DFT results

Q: What does hybrid DFT (HSE06) give for Mo₄PbBa₅O₁₈ (space group C2)?
A: The unit cell volume is 845.0 Å³, the number of atoms in the cell is 56 and the volume per atom is 15.09 Å³.

Q: What does DFT (r2SCAN) give for niobium subcarbide (Nb₂C) (space group P4₂/mnm)?
A: The unit cell volume is 85.62 Å³ and the number of formula units Z is 2.